{"formula": "NH4LiPO3F", "sg": "#14", "xc": "r2SCAN and r2SCAN+rVV10", "electronic part of the relative permittivity (ε_el)": 2.32, "ionic dielectric constant": 3.22, "refractive index n": 1.52, "n_max − n_min": 0.035, "normal-incidence reflectivity from ε_∞": 0.043, "electronic polarizability [Å³ per formula unit]": 6.95}
{"formula": "β-Ni2As2O7", "xc": "r2SCAN+U and HSE06", "remark": "has imaginary modes", "electronic part of the relative permittivity (ε_el)": 3.50, "refractive index n": 1.87, "n_max − n_min": 0.028, "normal-incidence reflectivity from ε_∞": 0.092, "electronic polarizability [Å³ per formula unit]": 13.9, "highest polar LO phonon frequency [cm-1]": 1101}